First-principles data

| formula | symmetry | case | method | holes' deformation potential [eV] |
|---|---|---|---|---|
| YCdSbTe | P3m1, trigonal | temperature: 900, bands: hse06, carriers: holes, doping: 19 | strained cells' levels (r2SCAN, without spin-orbit coupling) | 2.4 |
| Ag2CdGeTe4 | Pc, monoclinic | - | strained cells' levels (r2SCAN, without spin-orbit coupling) | 2.8 |
| LiBiSe2 | R-3m, rhombohedral | temperature: 300, bands: hse06, carriers: holes, doping: 19 | strained cells' levels (r2SCAN, without spin-orbit coupling) | 2.1 |